Simulation summary

Formula, Space group, Functional, Remark, Result
AsGa3S3, "Cm, no. 8", HSE06+SOC, -, undoped thermopower S at 900 K with relaxation time inversely proportional to the DOS -936 uV/K
AsBSi2, "I-42d, no. 122", r2SCAN+SOC, "The undoped crystal's own electrons and holes change the coefficient by 10 μV/K or more up to 10¹⁸ per cm³ at 300 K, up to 10¹⁹ at 600 K and up to 10²⁰ at 900 K, and the second set's often at heavier doping and lower temperature too. Those values hang on the gap, and on giving electrons and holes the same relaxation time. r2SCAN usually makes a gap too narrow. HSE06 gives these bands a gap of 0.58 eV", undoped thermopower S at 300 K with relaxation time inversely proportional to the DOS 18 uV/K; undoped thermopower S at 600 K with relaxation time inversely proportional to the DOS -52 uV/K; undoped thermopower S at 900 K with relaxation time inversely proportional to the DOS -64 uV/K
ZnSe, Fm-3m, r2SCAN+SOC, "The undoped crystal's own electrons and holes change the coefficient by 10 μV/K or more up to 10²¹ per cm³ at 300 K, up to 10²¹ at 600 K and up to 10²¹ at 900 K, and the second set's often at heavier doping and lower temperature too. Those values hang on the overlap, and on giving electrons and holes the same relaxation time. r2SCAN can close a real gap. HSE06 gives these bands no gap", undoped thermopower S at 300 K with relaxation time inversely proportional to the DOS -118 uV/K; undoped thermopower S at 600 K with relaxation time inversely proportional to the DOS -100 uV/K; undoped thermopower S at 900 K with relaxation time inversely proportional to the DOS -82 uV/K
AgO8RhS2, "C2/m, no. 12", r2SCAN+SOC, -, undoped thermopower S at 900 K with relaxation time inversely proportional to the DOS -49 uV/K
spinel zirconium(IV) nitride, -, HSE06+SOC, -, undoped thermopower S at 900 K with relaxation time inversely proportional to the DOS -859 uV/K
NaCl-type holmium phosphide, -, r2SCAN+SOC, "The undoped crystal's own electrons and holes change the coefficient by 10 μV/K or more up to 10²⁰ per cm³ at 300 K, up to 10²¹ at 600 K and up to 10²¹ at 900 K, and the second set's often at heavier doping and lower temperature too. Those values, of which some even have their sign reversed, hang on the overlap, and on giving electrons and holes the same relaxation time. r2SCAN can close a real gap. In the DFT code and without spin-orbit coupling, HSE06 gives these bands no gap", undoped thermopower S at 300 K with relaxation time inversely proportional to the DOS -5 uV/K; undoped thermopower S at 600 K with relaxation time inversely proportional to the DOS -10 uV/K; undoped thermopower S at 900 K with relaxation time inversely proportional to the DOS -15 uV/K
FeP3, "P-1, no. 2", r2SCAN+SOC, "The undoped crystal's own electrons and holes change the coefficient by 10 μV/K or more up to 10¹⁸ per cm³ at 600 K and up to 10¹⁹ at 900 K, and the second set's often at heavier doping and lower temperature too. Those values, of which some even have their sign reversed, hang on the gap, and on giving electrons and holes the same relaxation time. r2SCAN usually makes a gap too narrow", undoped thermopower S at 600 K with relaxation time inversely proportional to the DOS -228 uV/K; undoped thermopower S at 900 K with relaxation time inversely proportional to the DOS -151 uV/K
AsCuSSi, "R3m, no. 160", r2SCAN+SOC, "The undoped crystal's own electrons and holes change the coefficient by 10 μV/K or more up to 10¹⁹ per cm³ at 600 K and up to 10²⁰ at 900 K, and the second set's often at heavier doping and lower temperature too. Those values, of which some even have their sign reversed, hang on the gap, and on giving electrons and holes the same relaxation time. r2SCAN usually makes a gap too narrow. HSE06 gives these bands a gap of 0.99 eV", undoped thermopower S at 300 K with relaxation time inversely proportional to the DOS -456 uV/K; undoped thermopower S at 600 K with relaxation time inversely proportional to the DOS -263 uV/K; undoped thermopower S at 900 K with relaxation time inversely proportional to the DOS -196 uV/K
CdHg2S3, "Cc, no. 9", HSE06+SOC, -, undoped thermopower S at 600 K with relaxation time inversely proportional to the DOS -750 uV/K; undoped thermopower S at 900 K with relaxation time inversely proportional to the DOS -485 uV/K
AgBiSCl2, Cmcm, HSE06+SOC, -, undoped thermopower S at 900 K with relaxation time inversely proportional to the DOS -630 uV/K
Ag2In2SiSe6, Cc, r2SCAN+SOC, "The undoped crystal's own electrons and holes change the coefficient by 10 μV/K or more up to 10¹⁸ per cm³ at 900 K, and the second set's often at heavier doping and lower temperature too. Those values hang on the gap, and on giving electrons and holes the same relaxation time. r2SCAN usually makes a gap too narrow. HSE06 gives these bands a gap of 1.41 eV", undoped thermopower S at 600 K with relaxation time inversely proportional to the DOS -737 uV/K; undoped thermopower S at 900 K with relaxation time inversely proportional to the DOS -481 uV/K
AgAsIn2S2, "I-4m2, no. 119", HSE06+SOC, -, undoped thermopower S at 600 K with relaxation time inversely proportional to the DOS -640 uV/K; undoped thermopower S at 900 K with relaxation time inversely proportional to the DOS -416 uV/K
CuS2Y, "Pnma, no. 62", r2SCAN+SOC, -, undoped thermopower S at 900 K with relaxation time inversely proportional to the DOS -376 uV/K
Ge2PtY, "Immm, no. 71", r2SCAN+SOC, "The undoped crystal's own electrons and holes change the coefficient by 10 μV/K or more up to 10²¹ per cm³ at 300 K, up to 10²¹ at 600 K and up to 10²¹ at 900 K, and the second set's often at heavier doping and lower temperature too. Those values hang on the overlap, and on giving electrons and holes the same relaxation time. HSE06 gives these bands no gap", undoped thermopower S at 300 K with relaxation time inversely proportional to the DOS -2 uV/K; undoped thermopower S at 600 K with relaxation time inversely proportional to the DOS 5 uV/K; undoped thermopower S at 900 K with relaxation time inversely proportional to the DOS 10 uV/K
ordered Sb2Se2.25S0.75, "P-1, no. 2", r2SCAN+SOC, "The undoped crystal's own electrons and holes change the coefficient by 10 μV/K or more up to 10¹⁸ per cm³ at 900 K, and the second set's often at heavier doping and lower temperature too. Those values hang on the gap, and on giving electrons and holes the same relaxation time. r2SCAN usually makes a gap too narrow. In the DFT code and without spin-orbit coupling, HSE06 gives these bands a gap of 1.48 eV", undoped thermopower S at 600 K with relaxation time inversely proportional to the DOS -826 uV/K; undoped thermopower S at 900 K with relaxation time inversely proportional to the DOS -576 uV/K
Au2O4Sr, "I41/a, no. 88", r2SCAN+SOC, -, undoped thermopower S at 900 K with relaxation time inversely proportional to the DOS -586 uV/K
AuPS4, "P-1, no. 2", r2SCAN+SOC, "The undoped crystal's own electrons and holes change the coefficient by 10 μV/K or more up to 10¹⁸ per cm³ at 900 K, and the second set's often at heavier doping and lower temperature too. Those values hang on the gap, and on giving electrons and holes the same relaxation time. r2SCAN usually makes a gap too narrow. HSE06 gives these bands a gap of 1.90 eV", undoped thermopower S at 600 K with relaxation time inversely proportional to the DOS -61 uV/K; undoped thermopower S at 900 K with relaxation time inversely proportional to the DOS 54 uV/K
AgBiCr4O14, "I4, no. 79", r2SCAN+SOC, "The holes are so heavy that they may hop rather than move in bands, which the calculation assumes", undoped thermopower S at 900 K with relaxation time inversely proportional to the DOS -954 uV/K
Au2S3Sn, "Cmc21, no. 36", HSE06+SOC, -, undoped thermopower S at 900 K with relaxation time inversely proportional to the DOS 270 uV/K
Ca2NPZn, "P21/m, no. 11", HSE06+SOC, -, undoped thermopower S at 900 K with relaxation time inversely proportional to the DOS 913 uV/K
As3Ga2In, "Cc, no. 9", HSE06+SOC, -, undoped thermopower S at 600 K with relaxation time inversely proportional to the DOS -749 uV/K; undoped thermopower S at 900 K with relaxation time inversely proportional to the DOS -488 uV/K
Bi2ClDyO4, "P4/mmm, no. 123", r2SCAN+SOC, -, undoped thermopower S at 900 K with relaxation time inversely proportional to the DOS -947 uV/K
ordered Hg0.25Cd0.75O, "Pmn21, no. 31", r2SCAN+SOC, "The undoped crystal's own electrons and holes change the coefficient by 10 μV/K or more up to 10²⁰ per cm³ at 300 K, up to 10²⁰ at 600 K and up to 10²¹ at 900 K, and the second set's often at heavier doping and lower temperature too. Those values, of which some even have their sign reversed, hang on the gap, and on giving electrons and holes the same relaxation time. r2SCAN usually makes a gap too narrow. HSE06 gives these bands a gap of 0.56 eV", undoped thermopower S at 300 K with relaxation time inversely proportional to the DOS -116 uV/K; undoped thermopower S at 600 K with relaxation time inversely proportional to the DOS -79 uV/K; undoped thermopower S at 900 K with relaxation time inversely proportional to the DOS -66 uV/K
AsCaSbSrZn, "Cmc21, no. 36", r2SCAN+SOC, "The undoped crystal's own electrons and holes change the coefficient by 10 μV/K or more up to 10¹⁸ per cm³ at 900 K, and the second set's often at heavier doping and lower temperature too. Those values hang on the gap, and on giving electrons and holes the same relaxation time. r2SCAN usually makes a gap too narrow. HSE06 gives these bands a gap of 0.83 eV", undoped thermopower S at 300 K with relaxation time inversely proportional to the DOS 493 uV/K; undoped thermopower S at 600 K with relaxation time inversely proportional to the DOS 152 uV/K; undoped thermopower S at 900 K with relaxation time inversely proportional to the DOS 48 uV/K